We ran PBE on Ba₃TiS₅ (No. 140) and found that its magnetic moment is 0.00 μB per formula unit.
When Na₃YO₂(OH)₂ (No. 166) is calculated with r²SCAN, the net moment is 0.00 μB/formula unit.
When RhCo (No. 166) is calculated with optB86b-vdW, the magnetic moment is 0.00 μB per formula unit.
When LaMo₂O₆ (No. 4) is calculated with r2SCAN+U, the total spin moment is 0.00 μB per formula unit.
We ran r2SCAN0 on Al2Ge2O7 (C2/c) and found that its magnetic moment is 0.00 μB/formula unit.
We ran BLYP on CrV₃O₆ (No. 146) (remark: other calculations of this phase find no net moment) and found that its net moment per formula unit is 1.23 μB.
When NaGaSn₂ (No. 20) is calculated with r²SCAN, the total spin moment is 0.00 μB/formula unit.
When BaPbLaFeO₆ (No. 2) is calculated with r2SCAN+U, the net moment per formula unit is 0.00 μB.